DFT results

Calculations on Au2ZnAsS4 (I-42m, tetragonal) with DFT-HSE06 yield a calculated E_gap of 0.0 eV.
With TM, we obtain for a (100)-oriented surface of Zr2Sb (I4/mmm, tetragonal) (6.1 Å thick layer) a work function of 3.6 eV.
With HSEsol, we obtain for GeC (P63/mmc, hexagonal) (-1.2% uniaxial strain parallel to [0001]) a calculated E_gap of 0.9 eV.
With DFT-r2SCAN, we obtain for Ti5Au6Zn (Immm) a density of states at the Fermi energy including spin-orbit interaction of 0.69 per eV per atom.